Computed values

Formula; Symmetry; Case; Functional; Remark; Result
Ba2TiMnSe6; P-3m1; +2.25% biaxial strain in the (0001) plane, other dimensions held; PBEsol+DMFT; not the ground state; "highest long-lived on-site d-electron moment in the paramagnetic (PM) phase 3.178 μ_B; highest instantaneous on-site magnetic moment of the d electrons 3.410 μ_B"
ordered AuGaTe1.5Se0.5; C2; ε_biax = -3.6% in the (001) plane; r2SCAN; -; "unit-cell parameter a 12.96 Å; lattice parameter b 5.971 Å; c 6.382 Å; theoretical density 7.466 g/cm³; mean nearest-neighbour distance 2.547 Å; minimum first-shell distance around Te 2.601 Å"
HfVP; Pnma; -; r2SCAN; -; "percentage change in lattice constant a for a volume change of 1% 0.31; axial strain εb (%) at a volume strain of 1% 0.35; Δc/c (%) per 1% ΔV/V 0.35"
Ni5RhGa2; Pbam; -; r2SCAN; -; Rh local moment 0.30 μ_B